La$_4$Co$_3$FeO$_{12}$ in No. 2 by r2SCAN+U -> C$_{11}$ 298 GPa, C$_{12}$ 116 GPa, C$_{13}$ 122 GPa, C$_{22}$ 276 GPa, C$_{23}$ 136 GPa, C$_{33}$ 293 GPa
Mg$_2$InSbO$_6$ in No. 146 by DFT (r2SCAN) -> C$_{11}$ 296 GPa, C$_{12}$ 121 GPa, C$_{13}$ 100 GPa, C$_{33}$ 271 GPa, C$_{44}$ 86.6 GPa, C$_{14}$ 6.9 GPa
Mg$_2$ZnSe$_2$S in No. 36 by DFT (r2SCAN) -> C$_{44}$ 20.1 GPa, C$_{55}$ 19.6 GPa, C$_{66}$ 20.7 GPa
chalcopyrite lithium aluminum telluride by r2SCAN+rVV10 and r2SCAN -> C$_{11}$ 45.0 GPa, C$_{12}$ 20.9 GPa, C$_{13}$ 28.2 GPa, C$_{33}$ 44.1 GPa, C$_{44}$ 21.9 GPa, C$_{66}$ 15.5 GPa
Nb$_4$Zn in No. 69 by DFT (r2SCAN) -> C$_{11}$ 239 GPa, C$_{12}$ 148 GPa, C$_{13}$ 115 GPa, C$_{22}$ 249 GPa, C$_{23}$ 102 GPa, C$_{33}$ 245 GPa
Ba$_2$Co(OH)$_6$ in No. 14 by r2SCAN+U -> C$_{11}$ 62.2 GPa, C$_{12}$ 36.3 GPa, C$_{13}$ 39.2 GPa, C$_{22}$ 53.4 GPa, C$_{23}$ 32.2 GPa, C$_{33}$ 76.4 GPa
P$_2$Te$_3$O$_{11}$ in No. 14 by DFT (r2SCAN) -> C$_{11}$ 84.6 GPa, C$_{12}$ 11.9 GPa, C$_{13}$ 25.3 GPa, C$_{22}$ 93.5 GPa, C$_{23}$ 2.5 GPa, C$_{33}$ 81.1 GPa
LaPdScS3 in P21/m by DFT (r2SCAN) -> C$_{44}$ 40.4 GPa, C$_{55}$ 22.3 GPa, C$_{66}$ 65.4 GPa, C$_{15}$ -8.9 GPa, C$_{25}$ 5.1 GPa, C$_{35}$ -5.2 GPa
Y2TiNbSi2 in P-4m2 by DFT (r2SCAN) -> C$_{11}$ 148 GPa, C$_{12}$ 95.6 GPa, C$_{13}$ 58.2 GPa, C$_{33}$ 174 GPa, C$_{44}$ 67.8 GPa, C$_{66}$ 83.6 GPa
HfAg$_2$Zn$_3$ in No. 191 by DFT (r2SCAN) -> C$_{11}$ 205 GPa, C$_{12}$ 86.0 GPa, C$_{13}$ 69.6 GPa, C$_{33}$ 229 GPa, C$_{44}$ 49.7 GPa
WRh$_4$Ir$_2$Pt$_2$ in No. 12 by DFT (r2SCAN) -> C$_{44}$ 181 GPa, C$_{55}$ 167 GPa, C$_{66}$ 205 GPa, C$_{15}$ 3.2 GPa, C$_{25}$ -0.1 GPa, C$_{35}$ 2.1 GPa
KFe$_2$S$_3$ in No. 63 by DFT (r2SCAN) -> C$_{11}$ 35.8 GPa, C$_{12}$ 12.1 GPa, C$_{13}$ 10.5 GPa, C$_{22}$ 24.8 GPa, C$_{23}$ 8.1 GPa, C$_{33}$ 80.1 GPa